Calculated properties

According to r2SCAN+U, Bi<sub>2</sub>ZnFeO<sub>6</sub> (R3) has a net magnetic moment of 0.00 μB/atom. According to r2SCAN, TiNb<sub>14</sub>V (P4/mmm) has a net magnetic moment of 0.00 μB/atom. According to r2SCAN+U, KVF<sub>4</sub> (Pna2<sub>1</sub>) has a net magnetic moment of 0.00 μB/atom. At the r2SCAN level, defect chalcopyrite cadmium indium telluride shows a net magnetic moment of 0.00 μB/atom. According to r2SCAN+rVV10, NiH<sub>4</sub>I<sub>2</sub>O<sub>10</sub>·6H<sub>2</sub>O (P2<sub>1</sub>/c) has a net magnetic moment of 0.06 μB/atom. At the PBEsol level, TaCo (P4/mmm) (remark: not the ground state) shows a net magnetic moment of 0.83 μB/atom. At the r2SCAN level, K<sub>4</sub>GaAl<sub>2</sub>Si<sub>3</sub>O<sub>12</sub>Br (Cc) shows a net magnetic moment of 0.00 μB/atom. At the LAK level, L12 TiCo3 (Pm-3m) (+2.4% biaxial strain in the (110) plane, other dimensions held) (remark: doubtful) shows a net magnetic moment of 0.72 μB/atom. According to r2SCAN, ScFeB<sub>2</sub> (Pnma) has a net magnetic moment of 0.27 μB/atom. According to r2SCAN, Sc<sub>2</sub>WMn<sub>3</sub> (C2/m) has a net magnetic moment of 0.00 μB/atom. At the r2SCAN+U level, Ti<sub>3</sub>NbO<sub>8</sub> (Cmc2<sub>1</sub>) shows a net magnetic moment of 0.00 μB/atom. According to PBEsol, FePt<sub>2</sub> (C2/m) has a net magnetic moment of 1.18 μB/atom. At the r2SCAN level, Sc<sub>5</sub>Te<sub>2</sub> (C2/c) shows a net magnetic moment of 0.00 μB/atom. At the r2SCAN level, NiCuP<sub>4</sub> (P2/m) shows a net magnetic moment of 0.00 μB/atom. According to r2SCAN+rVV10, Te<sub>2</sub>SO<sub>3</sub> (Pmn2<sub>1</sub>) has a net magnetic moment of 0.00 μB/atom. At the r2SCAN+rVV10 level, Na2CaIrCl8 (P2/m) shows a net magnetic moment of 0.00 μB/atom.